DFT results

r²SCAN+rVV10 predicts that AuGeSe3 (space group C2/m) has a Drude plasma frequency of 2.50 eV, an rms electron group velocity at E_F of 3.91 ×10⁵ m/s, a ρ·λ of 32.5 ×10⁻¹⁶ Ω m², a plasma frequency along the direction where it is lowest of 0.71 eV, a Drude plasma energy (maximum over directions) of 3.03 eV and a ρλ product along the best axis of 21.8 ×10⁻¹⁶ Ω m².

DFT-r2SCAN predicts that V12RuGa3 (space group Pmmm) has a Drude plasma frequency of 2.32 eV, an rms electron group velocity at E_F of 1.56 ×10⁵ m/s, a ρ·λ of 15.6 ×10⁻¹⁶ Ω m², a plasma frequency along the direction where it is lowest of 2.29 eV, a Drude plasma energy (maximum over directions) of 2.34 eV and a ρλ product along the best axis of 15.3 ×10⁻¹⁶ Ω m².

DFT-r2SCAN gives Sr2Pt4Sn3Sb (space group P-4m2) a Drude plasma frequency of 4.42 eV, an rms electron group velocity at E_F of 6.27 ×10⁵ m/s, a ρ·λ of 16.6 ×10⁻¹⁶ Ω m², a plasma frequency along the direction where it is lowest of 2.16 eV, a Drude plasma energy (maximum over directions) of 5.20 eV and a ρλ product along the best axis of 11.9 ×10⁻¹⁶ Ω m².

DFT-r2SCAN gives Ca4AuGe3 (space group Pmm2) a Drude plasma frequency of 2.37 eV, an rms electron group velocity at E_F of 3.04 ×10⁵ m/s, a ρ·λ of 32.3 ×10⁻¹⁶ Ω m², a plasma frequency along the direction where it is lowest of 1.17 eV, a Drude plasma energy (maximum over directions) of 3.26 eV and a ρλ product along the best axis of 20.4 ×10⁻¹⁶ Ω m².

DFT-r2SCAN predicts that SrAg3O4 (space group Pm-3n) has a Drude plasma frequency of 2.93 eV, an rms electron group velocity at E_F of 3.58 ×10⁵ m/s and a ρ·λ of 21.0 ×10⁻¹⁶ Ω m².

DFT-r2SCAN gives HfPd5Si (space group P4/mmm) a Drude plasma frequency of 3.02 eV, an rms electron group velocity at E_F of 5.22 ×10⁵ m/s, a ρ·λ of 34.6 ×10⁻¹⁶ Ω m², a plasma frequency along the direction where it is lowest of 2.90 eV, a Drude plasma energy (maximum over directions) of 3.08 eV and a ρλ product along the best axis of 33.6 ×10⁻¹⁶ Ω m².

DFT-r2SCAN predicts that SmMo6Se8 (space group R-3) has a Drude plasma frequency of 1.22 eV, an rms electron group velocity at E_F of 1.45 ×10⁵ m/s, a ρ·λ of 52.0 ×10⁻¹⁶ Ω m², a plasma frequency along the direction where it is lowest of 0.86 eV, a Drude plasma energy (maximum over directions) of 1.72 eV and a ρλ product along the best axis of 26.5 ×10⁻¹⁶ Ω m².

DFT-r2SCAN gives AgTi4S8 (space group R-3m) a Drude plasma frequency of 1.99 eV, an rms electron group velocity at E_F of 2.54 ×10⁵ m/s, a ρ·λ of 32.7 ×10⁻¹⁶ Ω m², a plasma frequency along the direction where it is lowest of 0.48 eV, a Drude plasma energy (maximum over directions) of 2.42 eV and a ρλ product along the best axis of 22.4 ×10⁻¹⁶ Ω m².

DFT-r2SCAN gives Zr2Pd3Al (space group P63/mmc) a Drude plasma frequency of 3.29 eV, an rms electron group velocity at E_F of 3.39 ×10⁵ m/s, a ρ·λ of 17.0 ×10⁻¹⁶ Ω m², a plasma frequency along the direction where it is lowest of 2.75 eV, a Drude plasma energy (maximum over directions) of 4.17 eV and a ρλ product along the best axis of 11.5 ×10⁻¹⁶ Ω m².

r²SCAN+rVV10 gives Ba5LaS6 (space group C2/m) a Drude plasma frequency of 2.37 eV, an rms electron group velocity at E_F of 5.30 ×10⁵ m/s, a ρ·λ of 47.7 ×10⁻¹⁶ Ω m², a plasma frequency along the direction where it is lowest of 2.20 eV, a Drude plasma energy (maximum over directions) of 2.65 eV and a ρλ product along the best axis of 39.3 ×10⁻¹⁶ Ω m².

DFT-r2SCAN predicts that BaPdAuIn (space group R3m) has a Drude plasma frequency of 5.04 eV, an rms electron group velocity at E_F of 7.54 ×10⁵ m/s, a ρ·λ of 16.0 ×10⁻¹⁶ Ω m², a plasma frequency along the direction where it is lowest of 2.54 eV, a Drude plasma energy (maximum over directions) of 5.91 eV and a ρλ product along the best axis of 12.2 ×10⁻¹⁶ Ω m².

DFT-r2SCAN predicts that ZrFe5 (space group P6/mmm) has a Drude plasma frequency of 4.45 eV, an rms electron group velocity at E_F of 4.63 ×10⁵ m/s, a ρ·λ of 12.6 ×10⁻¹⁶ Ω m², a plasma frequency along the direction where it is lowest of 4.20 eV, a Drude plasma energy (maximum over directions) of 4.91 eV and a ρλ product along the best axis of 10.0 ×10⁻¹⁶ Ω m².

DFT-r2SCAN predicts that GeVS2 (space group P63/mmc) has a Drude plasma frequency of 3.90 eV, an rms electron group velocity at E_F of 6.33 ×10⁵ m/s, a ρ·λ of 24.0 ×10⁻¹⁶ Ω m², a plasma frequency along the direction where it is lowest of 1.95 eV, a Drude plasma energy (maximum over directions) of 4.58 eV and a ρλ product along the best axis of 18.4 ×10⁻¹⁶ Ω m².

r²SCAN+rVV10 gives Li3Ba2MgBi4 (space group P-4m2) a Drude plasma frequency of 4.47 eV, an rms electron group velocity at E_F of 16.1 ×10⁵ m/s, a ρ·λ of 39.5 ×10⁻¹⁶ Ω m², a plasma frequency along the direction where it is lowest of 0.15 eV, a Drude plasma energy (maximum over directions) of 5.47 eV and a ρλ product along the best axis of 26.4 ×10⁻¹⁶ Ω m².

DFT-r2SCAN gives Zr3NiRu2 (space group P4/mmm) a Drude plasma frequency of 3.17 eV, an rms electron group velocity at E_F of 4.30 ×10⁵ m/s, a ρ·λ of 23.9 ×10⁻¹⁶ Ω m², a plasma frequency along the direction where it is lowest of 2.75 eV, a Drude plasma energy (maximum over directions) of 3.36 eV and a ρλ product along the best axis of 21.6 ×10⁻¹⁶ Ω m².

DFT-r2SCAN gives BaNiIrCu (space group R3m) a Drude plasma frequency of 3.05 eV, an rms electron group velocity at E_F of 4.10 ×10⁵ m/s, a ρ·λ of 23.8 ×10⁻¹⁶ Ω m², a plasma frequency along the direction where it is lowest of 1.56 eV, a Drude plasma energy (maximum over directions) of 3.57 eV and a ρλ product along the best axis of 17.0 ×10⁻¹⁶ Ω m².

DFT-r2SCAN gives BaZn2Al2 (space group I4/mmm) a Drude plasma frequency of 5.36 eV, an rms electron group velocity at E_F of 7.32 ×10⁵ m/s, a ρ·λ of 13.2 ×10⁻¹⁶ Ω m², a plasma frequency along the direction where it is lowest of 5.36 eV, a Drude plasma energy (maximum over directions) of 5.37 eV and a ρλ product along the best axis of 12.8 ×10⁻¹⁶ Ω m².

DFT-r2SCAN gives Zr3CoIr2Ga2Al (space group Amm2) a Drude plasma frequency of 2.31 eV, an rms electron group velocity at E_F of 2.61 ×10⁵ m/s, a ρ·λ of 27.5 ×10⁻¹⁶ Ω m², a plasma frequency along the direction where it is lowest of 1.70 eV, a Drude plasma energy (maximum over directions) of 3.20 eV and a ρλ product along the best axis of 16.0 ×10⁻¹⁶ Ω m².

DFT-r2SCAN predicts that TaMnIrZn (space group I-4m2) has a Drude plasma frequency of 0.61 eV, an rms electron group velocity at E_F of 1.81 ×10⁵ m/s, a ρ·λ of 253 ×10⁻¹⁶ Ω m², a plasma frequency along the direction where it is lowest of 0.51 eV, a Drude plasma energy (maximum over directions) of 0.65 eV and a ρλ product along the best axis of 227 ×10⁻¹⁶ Ω m².

DFT-r2SCAN gives Ca3Pd7Ge4 (space group C2/m) a Drude plasma frequency of 3.10 eV, an rms electron group velocity at E_F of 3.88 ×10⁵ m/s, a ρ·λ of 21.9 ×10⁻¹⁶ Ω m², a plasma frequency along the direction where it is lowest of 2.75 eV, a Drude plasma energy (maximum over directions) of 3.58 eV and a ρλ product along the best axis of 17.3 ×10⁻¹⁶ Ω m².

DFT-r2SCAN gives Y4Cu2AuZn (space group R-3m) a Drude plasma frequency of 4.22 eV, an rms electron group velocity at E_F of 5.16 ×10⁵ m/s, a ρ·λ of 14.7 ×10⁻¹⁶ Ω m², a plasma frequency along the direction where it is lowest of 4.05 eV, a Drude plasma energy (maximum over directions) of 4.31 eV and a ρλ product along the best axis of 14.4 ×10⁻¹⁶ Ω m².

DFT-r2SCAN gives Pr3Pd6Sb5 (space group Pmmn) a Drude plasma frequency of 3.03 eV, an rms electron group velocity at E_F of 4.27 ×10⁵ m/s, a ρ·λ of 25.0 ×10⁻¹⁶ Ω m², a plasma frequency along the direction where it is lowest of 2.46 eV, a Drude plasma energy (maximum over directions) of 3.88 eV and a ρλ product along the best axis of 16.3 ×10⁻¹⁶ Ω m².

DFT-r2SCAN gives CaScAu4Al2 (space group R-3m) a Drude plasma frequency of 5.56 eV, an rms electron group velocity at E_F of 7.77 ×10⁵ m/s, a ρ·λ of 13.0 ×10⁻¹⁶ Ω m², a plasma frequency along the direction where it is lowest of 4.74 eV, a Drude plasma energy (maximum over directions) of 5.93 eV and a ρλ product along the best axis of 11.6 ×10⁻¹⁶ Ω m².

DFT-r2SCAN gives In2Sn5 (space group Immm) a Drude plasma frequency of 7.43 eV, an rms electron group velocity at E_F of 10.7 ×10⁵ m/s, a ρ·λ of 10.3 ×10⁻¹⁶ Ω m², a plasma frequency along the direction where it is lowest of 6.42 eV, a Drude plasma energy (maximum over directions) of 7.98 eV and a ρλ product along the best axis of 8.81 ×10⁻¹⁶ Ω m².